Within DD-RSH-CAM, Ca3Zn3BiAs2H3 in R3 is found to have a calculated min. direct gap of 2.230 eV.